Simulation summary

1. stannite Cu2ZnGeSe4 in I-42m: GGA-PBEsol volume of the conventional unit cell 342.9 Å³, number of atoms in the cell 16
2. Ruddlesden-Popper Ca₃Ti₂O₇: HSEsol volume of the unit cell 554.9 Å³, number of formula units Z 4
3. hexagonal CeB₂ in #191: GGA-PBE cell volume (3 atoms) 36.99 Å³, volume per atom 12.33 Å³
4. monoclinic HfV₂C₂ in #5: GGA-PBEsol unit-cell volume (Z = 4) 237.1 Å³
5. tetragonal Ca₃Al₂O₆ in #139: MACE-MPA-0+D3(BJ) (machine-learned potential) unit cell volume 254.8 Å³, number of atoms in the cell 22, volume per atom 11.58 Å³
6. Hg2SnSe4 in I-4: optB86b-vdW volume of the conventional unit cell 397.7 Å³, number of formula units Z 2
7. NbNi2Rh in Pmmn: r²SCAN unit cell volume (Z = 2) 103.1 Å³
8. trigonal AcGaIrO₆ in #149: r²SCAN unit cell volume 124.7 Å³, number of formula units Z 1
9. Mg4Au2Sn in R-3m: r2SCAN+SOC volume of the conventional unit cell (hexagonal axes) 434.3 Å³, number of formula units Z 3
10. tetragonal ThPt₂Ge₂ in #129: r2SCAN+SOC unit-cell volume 190.0 Å³, number of formula units Z 2
11. Ag2Ge2Sb2Se5S in Pc: r²SCAN unit cell volume 603.4 Å³, number of formula units Z 2
12. tetragonal Cu₃AsS₄: r²SCAN unit cell volume 289.9 Å³, number of atoms in the cell 16